r2SCAN+rVV10 predicts that the Cs-Zn-Bi compound CsZnBi (space group P6<sub>3</sub>/mmc, No. 194) has a unit cell volume of 229.1 Å³ and a number of atoms in the cell of 6.

GGA-PBEsol predicts that BeCu<sub>2</sub>I<sub>4</sub> (beryllium copper iodide) (space group I-42m, No. 121) has a unit cell volume of 395.4 Å³ and a number of formula units Z of 2.

MS0 gives the Sc-Zr-Sn compound ScZr<sub>3</sub>Sn<sub>2</sub> (space group P-4m2, No. 115) a volume of the unit cell (Z = 1) of 136.9 Å³.

rev-vdW-DF2 gives Zr<sub>2</sub>SnS<sub>2</sub>Se<sub>4</sub> (space group Cm, No. 8) a unit cell volume (Z = 2) of 441.1 Å³.

LDA gives PdAs<sub>2</sub>S<sub>6</sub> (space group C2/m, No. 12) a cell volume of 337.5 Å³ and a number of formula units Z of 2.

optB86b-vdW predicts that C15 TiCr<sub>2</sub> has a cell volume of 313.8 Å³ and a number of atoms in the cell of 24.

HISS gives ScMnGe (scandium manganese germanide) (space group I4/mmm, No. 139) a unit cell volume (Z = 4) of 225.4 Å³.

PET-MAD-S 1.6 (machine-learned potential) predicts that Cd<sub>5</sub>HgSSe<sub>5</sub> (space group R3, No. 146) has a unit cell volume (hexagonal axes) of 1022 Å³ and a number of formula units Z of 3.